Computed values

With AM05, we obtain for rhombohedral VPO3 [#160] (remark: not the ground state) a cell volume (hexagonal axes) of 186.7 Å³ and a number of atoms in the cell of 15.
With r2SCAN+rVV10, we obtain for Ag2HgSiTeSe3 [P1] a unit cell volume (8 atoms) of 207.8 Å³ and a volume per atom of 25.98 Å³.
Calculations on alpha-BaTiP2O8 with r2SCAN meta-GGA yield a volume of the conventional unit cell (Z = 2) of 332.9 Å³.
With DFT (PBEsol), we obtain for rhombohedral NaSbS2 (sodium antimony disulfide) [#166] a volume of the conventional unit cell (hexagonal axes) of 268.1 Å³, a number of formula units Z of 3 and a volume per atom of 22.34 Å³.
Calculations on monoclinic Pt3CoNb4Ge4 [#6] with SevenNet-l3i5 (machine-learned potential) yield a unit-cell volume of 190.4 Å³, a number of formula units Z of 1 and a volume per atom of 15.87 Å³.
With r2SCAN meta-GGA, we obtain for Hf2NbAl [Cmcm] a volume of the conventional unit cell (16 atoms) of 308.6 Å³.
Calculations on orthorhombic SnY2Te7 [#65] with optB86b-vdW yield a cell volume V (20 atoms) of 615.2 Å³.
With MACE-MPA-0 (machine-learned potential), we obtain for trigonal SnGe3 [#156] a unit cell volume of 105.2 Å³ and a number of formula units Z of 1.